Computed values

Within PET-OMAD-S (machine-learned potential), β-Ga2Se3 is found to have a volume of the unit cell of 486.1 Å³ and a number of formula units Z of 4.

Within r²SCAN, Cs2La2SSe3 [P3m1] is found to have a volume of the unit cell of 283.6 Å³ and a number of formula units Z of 1.

Hf6P2N [C2/m] was studied in r²SCAN, where its volume of the unit cell equals 306.0 Å³, its number of formula units Z equals 2 and its volume per atom equals 17.00 Å³.

Within r²SCAN, RhTi7 [Fm-3m] is found to have a volume of the unit cell (Z = 4) of 531.1 Å³.

Sr3InO [Pm-3m] was studied in HSE03, where its volume of the unit cell (5 atoms) equals 141.9 Å³.

α-Pt2Si was studied in GGA-PBEsol, where its volume of the unit cell equals 91.74 Å³, its number of atoms in the cell equals 6 and its volume per atom equals 15.29 Å³.

GaAlN2 [P3m1] was studied in PBE+D3(BJ), where its volume of the unit cell (4 atoms) equals 44.26 Å³.

ilmenite-type ZnSnO3 was studied in WC, where its volume of the unit cell (hexagonal axes, 30 atoms) equals 347.4 Å³ and its volume per atom equals 11.58 Å³.

Within r²SCAN+rVV10, LaHfSbO6 [C2/c] is found to have a volume of the unit cell of 506.2 Å³, a number of atoms in the cell of 36 and a volume per atom of 14.06 Å³.

LiWO3 [R3c] was studied in GGA-PBEsol, where its volume of the unit cell (hexagonal axes) equals 312.0 Å³, its number of formula units Z equals 6 and its volume per atom equals 10.40 Å³.

BaYTe2F [P4/mmm] was studied in GGA-PBEsol, where its volume of the unit cell (5 atoms) equals 153.9 Å³ and its volume per atom equals 30.77 Å³.

PdNi5Te6Se2 [R3m] was studied in PET-OMat-S (machine-learned potential), where its volume of the unit cell (hexagonal axes) equals 902.2 Å³, its number of formula units Z equals 3 and its volume per atom equals 21.48 Å³.